According to DFT-PBEsol, ordered Hf₀.₂₅Ti₀.₇₅O₂ (space group Cm) has a volume of the conventional unit cell (24 atoms) of 299.2 Å³ and a volume per atom of 12.47 Å³.
At the PET-MAD-S 1.6 (machine-learned potential) level, CsRbSbF5 (space group Amm2) shows a unit-cell volume of 643.9 Å³ and a number of formula units Z of 4.
At the DFT (r2SCAN) level, Cu₄Co₄Pt₂MnNi (space group I4/mmm) shows a unit cell volume of 294.5 Å³, a number of formula units Z of 2 and a volume per atom of 12.27 Å³.
According to MACE-MPA-0 (machine-learned potential), W₃VSi₈ (space group Cmmm) has a unit cell volume of 320.9 Å³ and a number of atoms in the cell of 24.
According to rVV10, Ti3Ru (space group Cmcm) has a unit cell volume (Z = 4) of 253.8 Å³.
At the DFT-PBEsol level, ordered In₀.₅Al₀.₅P₀.₇₅Sb₀.₂₅ (space group R3m) shows a unit cell volume (hexagonal axes) of 594.4 Å³, a number of atoms in the cell of 24 and a volume per atom of 24.77 Å³.
According to hybrid DFT (HSE06), ScZr₃N₄ (space group Pm3̄m) has a cell volume of 93.68 Å³, a number of formula units Z of 1 and a volume per atom of 11.71 Å³.
According to PBE+D3, lutetium nickel borocarbide (LuNi₂B₂C) (space group I4/mmm) has a volume of the conventional unit cell of 123.8 Å³ and a number of atoms in the cell of 12.
At the mBEEF level, TaNiAl2 (space group P4/mmm) shows a unit cell volume (4 atoms) of 55.22 Å³.
At the EAM (force field) level, Fe5Pt4Ni (space group P4/mmm) shows a unit cell volume of 124.6 Å³ and a number of atoms in the cell of 10.
At the r2SCAN+rVV10 level, Mg₂Cd₃S₅ (space group C2/m) shows a volume of the conventional unit cell of 382.0 Å³ and a number of formula units Z of 2.
According to B3LYP, SrTa2O6 (space group Pnma) has a cell volume V (Z = 4) of 487.4 Å³ and a volume per atom of 13.54 Å³.
At the DFT (r2SCAN) level, yttrium cyanamide (Y₂(CN₂)₃) (space group C2/m) shows a volume of the conventional unit cell of 280.5 Å³ and a number of atoms in the cell of 22.
At the DFT-PBEsol level, Sc₃YSe₃S₃ (space group R3) shows a conventional cell volume (hexagonal axes, 30 atoms) of 688.7 Å³.
According to DFT (r2SCAN), Mn₂CoB₂ (space group Cmmm) has a cell volume V of 91.80 Å³ and a number of atoms in the cell of 10.
At the DFT (r2SCAN) level, Mo2Co3RhCu2 (space group C222) shows a unit-cell volume (16 atoms) of 194.6 Å³.
According to DFT (r2SCAN), Tl₄MoS₄ (space group P4̄3m) (remark: doubtful) has a unit cell volume of 261.7 Å³ and a number of formula units Z of 1.
At the SevenNet-l3i5 (machine-learned potential) level, La6BiAsO12 (space group R-3) shows a unit-cell volume (hexagonal axes) of 1049 Å³ and a number of atoms in the cell of 60.
At the DFT (r2SCAN) level, B1 caesium fluoride shows a unit cell volume of 217.5 Å³ and a number of formula units Z of 4.
At the r2SCAN0 level, calomel (dimercury dichloride) shows a volume of the conventional unit cell (8 atoms) of 227.3 Å³.
At the MACE-MPA-0 (machine-learned potential) level, V₃In (space group P4/mmm) shows a conventional cell volume of 61.44 Å³, a number of formula units Z of 1 and a volume per atom of 15.36 Å³.
At the DFT-PBEsol level, NbPdSi (space group P6̄2m) shows a unit-cell volume of 133.8 Å³ and a number of formula units Z of 3.
According to DFT (r2SCAN), ZrAuAg₄ (space group P6/mmm) has a volume of the unit cell (6 atoms) of 109.1 Å³.
At the DFT-PBEsol level, WTiC₂ (space group P31m) shows a unit cell volume (Z = 3) of 132.2 Å³.
At the DFT (r2SCAN) level, ScSb₂ (space group I4/mcm) shows a unit cell volume (12 atoms) of 300.1 Å³.
At the DFT (LDA) level, rock-salt InN (space group Fm-3m) shows a unit cell volume (Z = 4) of 97.27 Å³.
At the DFT-PBEsol level, Sn₃Ge₂C₃ (space group Cmm2) shows a unit cell volume (Z = 2) of 290.7 Å³.
At the DFT-PBEsol level, RhCu₇ (space group P2/m) shows a unit cell volume of 93.70 Å³ and a number of formula units Z of 1.
At the DFT-PBE level, TiNiSi₂ (space group P4/mmm) shows a unit cell volume (Z = 1) of 51.38 Å³.
According to r2SCAN+rVV10, BaAu₂Te₂ (space group I4₁/amd) has a conventional cell volume of 689.4 Å³ and a number of formula units Z of 4.
At the PBE+D4 level, SbGaSe₂Te (space group R3m) shows a cell volume V (hexagonal axes, Z = 3) of 379.7 Å³.
At the PET-MAD-S 1.6 (machine-learned potential) level, ordered In₀.₂₅Ga₀.₇₅Sb (space group P4̄3m) shows a unit-cell volume of 243.5 Å³ and a number of atoms in the cell of 8.